DFT results

Within r²SCAN, GeKO₄Rh (Imma) is found to have a mean electron mass of 2.10 electron masses.

Within rVV10, rubidium aluminate (I4̄2d) is found to have a mean electron mass of 0.37 electron masses.

Within r²SCAN, AuF₆Sb (P1̄) is found to have a mean electron mass of 0.82 electron masses.

Within r²SCAN, K₂NpO₆Sr₂ (C2/m) is found to have a mean electron mass of 28.00 electron masses.

S₄SiSr₂ (Ama2) was studied in LDA (remark: doubtful), where its mean electron mass equals 0.45 electron masses.

CdPbSe₂ (P3m1) (at 6 GPa) was studied in GGA-PBEsol (remark: doubtful), where its mean electron mass equals 0.70 electron masses.

Within r²SCAN, Cs₂F₄NpO₂ (C2/m) is found to have a mean electron mass of 46.00 electron masses.

Within r²SCAN, Ge3N4 (I-43d) is found to have a mean electron mass of 0.23 electron masses.

Within r²SCAN+rVV10, BiCa₂F (P2₁/c) is found to have a mean electron mass of 0.49 electron masses.

CeCs₃S₆U₂ (C2/m) was studied in r²SCAN+rVV10, where its mean electron mass equals 0.47 electron masses.

Within r²SCAN, Ba₂F₇Y (C2/c) is found to have a mean electron mass of 0.81 electron masses.

Au₂F₇K (C2/c) was studied in r²SCAN, where its mean electron mass equals 5.80 electron masses.

K₃Rh₃SeTe₅ (Cm) was studied in GGA-PBEsol (remark: doubtful), where its mean electron mass equals 0.21 electron masses.

CsMgNaO₂ (C2/c) was studied in r²SCAN, where its mean electron mass equals 0.36 electron masses.

Hf4Se7S (Cm) was studied in rVV10 (remark: doubtful), where its mean electron mass equals 0.51 electron masses.

Within r²SCAN+D3(BJ), a sheet of ScSbSeTe2 (C2/m) (2 layers) is found to have a mean electron mass of 0.43 electron masses.